First-principles data

Compound; Space group; Method; avg. Im ε_inter for λ from 800 to 2500 nm
Ni2Pt2GeSi; P4mm; r²SCAN; 30
ScZnSi; Pnma; r²SCAN; 29
HfNbGe2Sb2; P4mm; r²SCAN; 18
FePd5Au2; I4/mmm; r²SCAN; 49
ordered CuIn0.5Al1.5; P-4m2; r²SCAN; 14
Y2TaB6; P6/mmm; r²SCAN; 10
Y2Pt5Cu5; Pmmm; r²SCAN; 41
La4AsP2S; Imma; r²SCAN+rVV10; 0.57
Pt2RhSi; Fmmm; r²SCAN; 40
Y4Ni2C5; Pmm2; r²SCAN; 11
Li8Pr7Ge10; Cmmm; r²SCAN; 20
HfGa; Cmcm; r²SCAN; 22
Y6CuZn5; Immm; r²SCAN; 16
Au6GaSn; R-3; r²SCAN; 52
ScFeNiP2; I-4m2; r²SCAN; 26
ordered Mg0.2Zn0.8Au; P4/mmm; r²SCAN; 23
TaAl2; Cmcm; r²SCAN; 26
Sr2Ga5Ge3; P-4m2; r²SCAN; 30
Pd8PtAl2; C2/m; r²SCAN; 57
Ta5GaGe2; I4/mcm; r²SCAN; 42
Y3Ir3In2Sn; Amm2; r²SCAN; 36
La3Ir4Ge4; Immm; r²SCAN; 31
BaSr4Al5Sn; P-6m2; r²SCAN; 24
Ag8Zn2Al; C2/m; r²SCAN; 25
SrLa4Bi5; Immm; r²SCAN+rVV10; 12
V2RhPtH; P4/mmm; r²SCAN; 31
Y2Rh3Ir2B4; Fmmm; r²SCAN; 27
Ca8Pt2Au3; Cmmm; r²SCAN; 38
Pt6ZnIn; P4/mmm; r²SCAN; 29
Sc6RuRh; I4/mmm; r²SCAN; 38
ZrAuInGa; Pmmm; r²SCAN; 25
Ti5TaRu6; Immm; r²SCAN; 22